Simulation summary

| formula | symmetry | functional | result |
|---|---|---|---|
| lanthanum gadolinium oxide | P3m1 | r2SCAN | unit-cell volume (Z = 1) 76.60 Å³; volume per atom 15.32 Å³ |
| Al4C2SeS | I-4 | rev-vdW-DF2 | conventional cell volume 255.8 Å³; number of formula units Z 2 |
| tetragonal barium titanium oxide | - | PBE | unit cell volume 66.75 Å³; number of formula units Z 1; volume per atom 13.35 Å³ |
| nickel monoaluminide | Pmmn | HSE06 | conventional cell volume 49.14 Å³; number of formula units Z 2 |